Compound	Method	DMC correction to E_coh [eV per atom]
cubic Ca3AsN	diffusion Monte Carlo on cohesion (with LDA's fixed nodes, against r2SCAN)	-0.21